Computed values

Q: What does r2SCAN+rVV10 give for La<sub>2</sub>SiP (#63)?
A: The NN Si–Si separation is 2.54 Å and the first-neighbor distance r(La–P) is 2.89 Å.

Q: What does HSE give for a Si-site vacancy in 4H-carborundum (#186) (remark: v_Si can rearrange into a lower defect; another spin is within 0.1 eV)?
A: The total spin moment for q = 0 is 0 μ_B.

Q: What does r²SCAN give for calcium metavanadate (#12) (-1.5% (001) biaxial strain)?
A: The calculated bandgap energy is 3.2 eV.

Task: estimate the r2SCAN+U result for quadruple perovskite Mn<sub>4</sub>Cu<sub>3</sub>CeO<sub>12</sub>.
Answer: ε″ (interband, 0.5 eV) 11, ε″ (interband, 0.75 eV) 5.9, ε″ (interband, 1 eV) 5.9, ε″ (interband, 1.25 eV) 3.7, ε″ (interband, 1.5 eV) 4.9 and ε″ (interband, 2 eV) 4.4

Task: estimate the r²SCAN result for Co2Pt7 (P-31m).
Answer: net magnetization 0.7 μB/atom

Task: estimate the r2SCAN+rVV10 result for BiAg<sub>5</sub>Te<sub>6</sub> (#12).
Answer: number of 4d electrons per silver atom in filled states 9.8, normalized first moment of the occupied Ag 4d projected density of states about E<sub>F</sub> -4.43 eV, number of 6s electrons per bismuth atom in filled states 1.9, normalized first moment of the occupied Bi 6s projected density of states about E<sub>F</sub> -10.95 eV, number of 6p electrons per bismuth atom in filled states 2.7 and number of 5s electrons per tellurium atom in filled states 1.9

Task: estimate the r2SCAN + SOC result for Al<sub>2</sub>Ca<sub>5</sub>As<sub>6</sub> (#55).
Answer: VB spin splitting 0.00 meV, VB spin-splitting coefficient α 0.00 eV Å, conduction-band spin splitting 0.00 meV and CB spin-splitting coefficient α 0.00 eV Å

Q: What does r²SCAN give for rhombohedral caesium germanium iodide?
A: The refractive index for light polarized perpendicular to the c axis is 2.617 and the refractive index for polarisation parallel to the c-axis is 2.596.

Task: estimate the HSE result for amorphous Al48Si42Sr10 oxynitride with 12% N (remark: a learned potential made the glass).
Answer: calculated E<sub>gap</sub> (incl. tail states) 4.615 eV

As measured, U3Si (I4/mcm) has a band gap of 0 eV (metallic, no gap).
Q: What does MS-B86bl give for triuranium silicide (#140)?
A: The calculated bandgap energy is 0.0 eV.

Task: estimate the r²SCAN result for Pt10InPb (Pmmm).
Answer: unit cell dimension a 3.949 Å, b-axis length 4.062 Å, c 12.12 Å, ρ<sub>calc</sub> 19.41 g/cm3, mean nearest-neighbour (NN) spacing 2.797 Å and mean interatomic distance between platinum and its 12 nearest neighbouring atoms 2.839 Å

Task: estimate the r2SCAN with HSE06's shift result for amorphous (In<sub>2</sub>O<sub>3</sub>)<sub>0.739</sub>(SiO<sub>2</sub>)<sub>0.139</sub>(MgO)<sub>0.122</sub> (remark: a learned potential made the glass).
Answer: refractive index n at λ = 633 nm 2.053

Q: What does DFT-LDA give for Ga2SnTe (I-42d)?
A: The lowest optical-branch frequency at the BZ center (negative for an imaginary mode) is 45.89 cm^-1.

Q: What does r2SCAN+D3(BJ) give for LuFr<sub>3</sub>F<sub>6</sub> (#87) (remark: doubtful: it includes the strain energy of another functional's geometry)?
A: The ΔE<sub>f</sub> is -3.5 eV/atom.

Q: What does r²SCAN give for UTh<sub>2</sub>Sr<sub>3</sub>N<sub>6</sub> (#12)?
A: The first-neighbor distance r(U–N) is 2.33 Å, the first-neighbor distance r(Th–N) is 2.50 Å and the first-neighbor distance r(Sr–N) is 2.71 Å.

Q: What does r²SCAN give for TaBiCa<sub>2</sub>O<sub>6</sub> (#36)?
A: The heat capacity per unit mass at constant volume and 298 K is 0.354 J g⁻¹ K⁻¹.

Q: What does r2SCAN + SOC give for hole transport in Li<sub>14</sub>P<sub>2</sub>O<sub>3</sub>N<sub>6</sub> (#147)?
A: The S at carrier concentration 1e+18 cm⁻³ and T = 600 K is 836 uV/K, the S at carrier concentration 1e+19 cm⁻³ and T = 600 K is 637 uV/K, the S at carrier concentration 1e+20 cm⁻³ and T = 600 K is 439 uV/K and the S at carrier concentration 1e+21 cm⁻³ and T = 600 K is 238 uV/K.

Task: estimate the r2SCAN + SOC result for ZnAg<sub>2</sub>SiO<sub>4</sub> (#82).
Answer: VB spin splitting 28 meV and conduction-band spin splitting 0.00 meV

Task: estimate the r²SCAN result for the (100) surface of AlTi2O5 (Cmc21).
Answer: surface energy per unit area 1.1 J/m^2

Q: What does r2SCAN+rVV10 give for PuIF (P4/nmm)?
A: The orbital-resolved DOS at E<sub>F</sub> for Pu 6d (eV⁻¹ per Pu atom) is 0.057, the orbital-resolved DOS at E<sub>F</sub> for Pu 5f (eV⁻¹ per Pu atom) is 2.02, the orbital-resolved DOS at E<sub>F</sub> for I 5p (eV⁻¹ per I atom) is 0.022 and the orbital-resolved DOS at E<sub>F</sub> for F 2p (eV⁻¹ per F atom) is 0.010.

Task: estimate the r²SCAN result for Ti<sub>2</sub>ZrLuP<sub>2</sub> (#107) (-0.75% (001) biaxial strain).
Answer: lowest optical-branch frequency at the BZ center (negative for an imaginary mode) 131.0 cm^-1

Task: estimate the r²SCAN result for TaTi<sub>5</sub>Mg<sub>4</sub>O<sub>16</sub> (#1).
Answer: bulk modulus K 135 GPa

Q: What does r2SCAN+rVV10 and r2SCAN give for InSbSe (#8)?
A: The longitudinal piezoelectric e constant maximised over direction is 0.83 C/m2, the piezoelectric coefficient d<sub>33</sub> maximized over crystal orientation is 25.8 pC/N, the maximum shear piezoelectric coefficient d is 23.9 pC/N, the hydrostatic piezoelectric strain coefficient (magnitude) is 16.6 pC/N, the longitudinal g<sub>max</sub> is 175 mV m/N and the maximum k_t² is 11.2 %.

Task: estimate the r²SCAN result for AgPt<sub>3</sub>Ni<sub>2</sub> (#123).
Answer: net magnetization 0.40 T and degree of spin polarisation at the Fermi energy -57 %